First-principles data

Calculations on CuMgScSe3 [No. 11] with r²SCAN yield a ΔE_hull of 79 meV/atom, a cohesive energy (E_coh) of 4.15 eV/atom and a theoretical density of 5.01 g cm⁻³. With PBEsol, we obtain for pyrochlore Bi2Sn2O7 [No. 227] (-2% equibiaxial strain in (110)) (remark: doubtful) a directional harmonic mean hole mass ⟨1/mh*⟩⁻¹ of 2.643 m_e. Calculations on ZrGaAl2 [No. 139] with r²SCAN yield a volume per atom of 17.4 Å³ per atom. Calculations on VCu8 [No. 139] with r²SCAN (remark: not the ground state) yield a magnetization M of 0.32 μ_B/atom.